Simulation summary

According to DFT-r2SCAN, K$_{2}$Be$_{3}$SiAs$_{4}$ [No. 21] has a B/G of 1.70, a v$_{l}$ of 4.57 km/s, a transverse speed of sound of 2.62 km/s, a Debye-averaged speed of sound of 2.91 km/s, a θ$_{Debye}$ of 318 K and a κ$_{ph}$,min of 0.73 W m⁻¹ K⁻¹.

At the r2SCAN+D3(BJ) level, C14H18Ag2Cl4N2 [C2/m] (+3% biaxial strain in the (001) plane) (remark: doubtful) shows an electron effective mass m* of 1.22 m₀.

At the DFT (LDA) level, the (100) surface plane of Y$_{3}$Sn$_{7}$ [No. 65] (8.7 Å thin film) shows a density of states N(E) averaged over approximately E$_{F}$ ± 0.2 eV of 0.376 states/eV per atom.

At the r2SCAN with HSE06 band edges level, C on P's site in MnP4 [Cc] (site 4a at 0.29 0.06 0.52, in the growth that favours it most) shows a ΔE$_{f}$(q = 0) with the Fermi energy at the VBM of 1.58 eV and a ΔE$_{f}$(q = -1) with the Fermi energy at the VBM of 2.61 eV.

At the TM level, PuZnGa [No. 74] (remark: doubtful: it includes the strain energy of another functional's geometry) shows an E$_{f}$ of -0.50 eV/atom.

At the DFT-r2SCAN level, BaSr2Au2 [P4/mbm] shows a N(E$_{F}$) with SOC of 0.60 per eV per atom.

According to r2SCAN with HSE06 band edges, a missing phosphorus atom in ordered Ga$_{0.25}$Al$_{0.75}$P [No. 215] (growth conditions most conducive to defect formation) (remark: further charges may be stable) has a defect formation energy at mid-gap of 3.09 eV.

According to r2SCAN + spin-orbit coupling, MgHfCo$_{4}$ [No. 216] has a μ$_{orb}$ of Hf (spins ∥ a) of -0.025 μB and a μ$_{orb}$ of Co (spins ∥ a) of 0.086 μB.

According to GW (G₀W₀@HSE06), Rb$_{2}$HfBr$_{6}$ [No. 87] has a calculated direct band gap of 5.843 eV.

According to r2SCAN+rVV10, CuClF$_{2}$ [No. 2] has a hole effective mass at 5° from the a axis of 1.1 m₀ and an effective mass of holes at 5° to the ac-plane normal of 2.0 m₀.

At the r2SCAN + spin-orbit coupling level, holes in CaPdP$_{2}$O$_{7}$ [No. 74] (remark: The undoped crystal's own electrons and holes change the coefficient by 10 μV/K or more up to 10¹⁸ per cm³ at 600 K and up to 10¹⁹ at 900 K, and the second set's often at heavier doping and lower temperature too. Those values hang on the gap, and on giving electrons and holes the same relaxation time. r2SCAN usually makes a gap too narrow. HSE06 gives these bands a gap of 2.38 eV) shows a peak relaxation-time-normalized power factor at 300 K of 26 ×10¹⁰ W/(m K² s), a peak relaxation-time-normalized power factor at 600 K of 36 ×10¹⁰ W/(m K² s) and a peak relaxation-time-normalized power factor at 900 K of 43 ×10¹⁰ W/(m K² s).

According to DFT-r2SCAN, Cs$_{3}$FBr$_{2}$ [No. 164] has an electron effective mass m* of 0.40 m₀.

According to DFT-r2SCAN, ordered Zr$_{0.5}$Ti$_{0.5}$As [No. 187] has an imaginary part of the interband dielectric function at 3 eV of 13 and an imaginary part of the interband dielectric function at 5 eV of 9.1.

At the r2SCAN+U+rVV10 level, the (211) surface of Cs2NiO2 [I4/mmm] shows a surface energy of 0.32 J m-2.

According to r2SCAN+rVV10, ordered Sn$_{1.5}$Si$_{0.5}$C$_{3}$ [No. 160] has a crystal density of 5.695 g/cm3, a mean nearest-neighbour (NN) spacing of 1.851 Å, a unit cell dimension a of 3.060 Å, a lattice parameter c of 49.21 Å and a d$_{avg}$ (Sn site to first-shell neighbours) of 2.583 Å.

According to DFT-r2SCAN, the (001) surface plane of CrCoSi [No. 62] (top layer Cr, then Si, from the bulk band edges) has a CBM depth below vacuum of 3.95 eV.